Task: estimate the hybrid DFT (HSE06) result for calcium metagermanate perovskite (Pnma) (+1% uniaxial strain along [001], other dimensions held).
Answer: theoretical band gap 3.8 eV

Task: estimate the DFT (r2SCAN) result for CaY2ZrAs4 (P2/m).
Answer: magnitude of the Zr quadrupole coupling constant 13.5 MHz and highest Zr NQR frequency 4.00 MHz